DFT results

Q: What does DFT-r2SCAN give for KPdU2S4 (Cmcm)?
A: The formation energy is -1.62 eV per atom.

Task: estimate the DFT-r2SCAN result for TaNb2Ga (P4/mmm).
Answer: formation energy -0.24 eV per atom